First-principles data

Ti2Be2Ga (space group P4/mbm); r²SCAN; cell volume V 128.9 Å³; number of formula units Z 2
spinel MnFe2O4 (space group Fd-3m); GGA-PBE (remark: not the ground state; doubtful); cell volume V 601.0 Å³; number of atoms in the cell 56
monoclinic WO3 (space group P21/c); B3LYP; cell volume V 455.4 Å³; number of atoms in the cell 32
CoPd (space group #166); MEAM (force field); cell volume V (hexagonal axes, Z = 3) 78.96 Å³
B2CSe (space group I-42d); PET-OMat-S (machine-learned potential); cell volume V (16 atoms) 159.1 Å³
Ca2Pt2Pd2P3 (space group I-4m2); HSE12s; cell volume V (18 atoms) 319.8 Å³; volume per atom 17.77 Å³
MnNi₂Ge₂ (space group #63); PET-MAD-S 1.6 (machine-learned potential) (remark: doubtful: a label or description may not fit the structure that was computed); cell volume V (Z = 4) 270.8 Å³
antifluorite lithium oxide; GGA-PBEsol; cell volume V (Z = 4) 96.43 Å³
Sm₄Mg₁₃Ni₄Cd₃ (space group #10); r²SCAN; cell volume V 513.4 Å³; number of formula units Z 1
Pt₂Pd₃ (space group #71); GGA-PBEsol; cell volume V 146.0 Å³; number of formula units Z 2
Cu₃Fe₃SSe₅ (space group #156); rev-vdW-DF2; cell volume V (Z = 1) 229.9 Å³
MgZn5O6 (space group P31m); rigid-ion Morse (force field); cell volume V (Z = 1) 140.4 Å³; volume per atom 11.70 Å³
NaBeVSe₃ (space group #63); r²SCAN; cell volume V 487.9 Å³; number of formula units Z 4
inverse spinel manganese cobaltite (space group #74); r2SCAN+U; cell volume V (28 atoms) 282.8 Å³; volume per atom 10.10 Å³
AgPF₆ (silver hexafluorophosphate) (space group #225); PET-MAD-S 1.6 (machine-learned potential); cell volume V 538.3 Å³; number of atoms in the cell 32
Nb₄AsP₃ (space group #5); r²SCAN; cell volume V 261.3 Å³; number of formula units Z 2